Calculated properties

## YAu5 (space group F-43m)
HSE06 hybrid DFT results
unit cell volume (Z = 4): 468.2 Å³
volume per atom: 19.51 Å³

## CaHf4O9 (space group C2/m)
r2SCAN meta-GGA results
unit cell volume: 683.8 Å³
number of atoms in the cell: 56
volume per atom: 12.21 Å³